DFT results

Mn$_4$Pt$_2$CuAg (C222) by r²SCAN => conventional cell volume 233.6 Å³, number of formula units Z 2
HfN (P6$_3$/mmc) by r²SCAN => conventional cell volume (8 atoms) 94.40 Å³
Hf$_3$WMo(PO$_4$)$_6$ (R3) by r2SCAN+U => unit cell volume (hexagonal axes, 105 atoms) 1458 Å³
Ta$_3$Ti$_2$W$_3$ (Immm) by GGA-PBEsol => unit cell volume (Z = 2) 263.7 Å³, volume per atom 16.48 Å³
Ba$_3$SnTa$_2$O$_9$ (P6$_3$/mmc) by MACE-MPA-0 (machine-learned potential) => unit cell volume (30 atoms) 508.5 Å³, volume per atom 16.95 Å³
Fe3Cu (Pm-3m) by LDA => unit cell volume 41.70 Å³, number of formula units Z 1
rhombohedral GeTe by r²SCAN => volume of the conventional unit cell (hexagonal axes) 167.9 Å³, number of formula units Z 3
YScAs$_2$ (P4/mmm) by PW91 => cell volume 90.95 Å³, number of formula units Z 1, volume per atom 22.74 Å³
PtSc$_2$N$_2$ (I4/mmm) by r²SCAN => volume of the unit cell 124.0 Å³, number of atoms in the cell 10
CeNi2Al5 (Immm) by r²SCAN => cell volume V (Z = 2) 266.2 Å³
LaYCu2O4 (P-3m1) by HSE => unit cell volume 133.9 Å³, number of formula units Z 1
Mg$_8$Sn$_4$Bi (Pm$\bar{3}$m) by r²SCAN => unit cell volume (Z = 1) 338.4 Å³
Al2Sn3N4 (P3m1) by r2SCAN+rVV10 => cell volume V 1223 Å³, number of formula units Z 8
Ag$_3$SbS$_3$ (P2$_1$2$_1$2$_1$) by r²SCAN => unit-cell volume 664.7 Å³, number of atoms in the cell 28
PdCu (R-3m) by r²SCAN => unit-cell volume (hexagonal axes) 80.49 Å³, number of atoms in the cell 6, volume per atom 13.42 Å³
ZrNF (F$\bar{4}$3m) by PET-OMat-S (machine-learned potential) => unit-cell volume (12 atoms) 141.1 Å³
ordered In$_{0.5}$Al$_{0.5}$As (F$\bar{4}$3m) by MACE-MPA-0+D3(BJ) (machine-learned potential) => cell volume V 1629 Å³, number of atoms in the cell 64, volume per atom 25.45 Å³
SrPtCd (Pnma) by r2SCAN+rVV10 => cell volume V (Z = 4) 285.8 Å³
Fe3CoB3 (Pmc21) by r²SCAN => unit cell volume (56 atoms) 476.6 Å³
Y2Ni2O7 (Fd-3m) by r²SCAN => cell volume 943.4 Å³, number of atoms in the cell 88
Fe2Co4InAl (R-3m) by GGA-PBEsol => volume of the unit cell (hexagonal axes) 286.5 Å³, number of formula units Z 3
β′-AgCd by SevenNet-0 (machine-learned potential) => unit cell volume 39.31 Å³, number of atoms in the cell 2
Ba4SbBiO (I4mm) by r²SCAN => cell volume V 522.6 Å³, number of formula units Z 2, volume per atom 37.33 Å³
ordered Ba$_{0.5}$Sr$_{0.5}$TiO$_3$ (Pm) by vdW-DF-cx => unit cell volume (10 atoms) 123.6 Å³
PbZnSe2 (R-3m) by GGA-PBEsol => volume of the unit cell (hexagonal axes, 12 atoms) 275.7 Å³
In$_2$SiI$_8$ (C2/m) by r2SCAN+rVV10 => unit cell volume 902.2 Å³, number of atoms in the cell 22
ordered Sn$_{0.75}$Si$_{0.25}$O$_2$ (Cmmm) by r²SCAN => unit cell volume 262.8 Å³, number of atoms in the cell 24
SnSiGe2 (Cm) by PET-OMat-S (machine-learned potential) => volume of the unit cell 409.6 Å³, number of atoms in the cell 16
GeSiCSn (Pmm2) by GGA-PBEsol => unit cell volume 145.9 Å³, number of formula units Z 2
zinc blende SnGe by MACE-MPA-0 (machine-learned potential) => unit cell volume 227.8 Å³, number of formula units Z 4
Pb2SbI (R-3m) by r2SCAN+rVV10 => volume of the unit cell (hexagonal axes, Z = 3) 427.0 Å³
filled skutterudite CeFe4P12 by RPBE => volume of the unit cell 480.4 Å³, number of formula units Z 2